DFT results

| Crystal | Symmetry | Theory | Result |
|---|---|---|---|
| CsIn2PuBr6 | P1 | r²SCAN+rVV10 | unit-cell volume (Z = 1) 369.5 Å³ |
| Nb3CN2 | C2/m | DFT (r2SCAN) | unit-cell volume 262.6 Å³; number of formula units Z 4; volume per atom 10.94 Å³ |
| KSbSeTe | R3m | hybrid DFT (HSE06) | unit-cell volume (hexagonal axes) 387.4 Å³; number of formula units Z 3 |
| InGa6As5P2 | Imm2 | GFN1-xTB (tight binding) | unit-cell volume 662.3 Å³; number of atoms in the cell 28; volume per atom 23.65 Å³ |
| Heusler TiRu2Al | Fm-3m | DFT (LDA) | unit-cell volume (16 atoms) 213.8 Å³; volume per atom 13.36 Å³ |
| ScNb2MoC3H | R3m | DFT (PBEsol) | unit-cell volume (hexagonal axes) 258.5 Å³; number of atoms in the cell 24; volume per atom 10.77 Å³ |
| ZrTe3 (zirconium tritelluride) | P21/m | rVV10 | unit-cell volume 244.6 Å³; number of formula units Z 2 |
| WCoPtNi | Pmmm | DFT (PBEsol) | unit-cell volume (4 atoms) 50.61 Å³ |
| rhombohedral barium bismuthate | - | DFT (r2SCAN) | unit-cell volume (hexagonal axes) 498.7 Å³; number of formula units Z 6 |
| Ru2InP | Pmmn | DFT (r2SCAN) | unit-cell volume 127.4 Å³; number of formula units Z 2 |
| MgLaScCd | Imm2 | MACE-MPA-0 (machine-learned potential) | unit-cell volume (Z = 2) 213.3 Å³; volume per atom 26.67 Å³ |
| In2AlAs3 | I-4m2 | DFT (PBE) | unit-cell volume (12 atoms) 328.9 Å³ |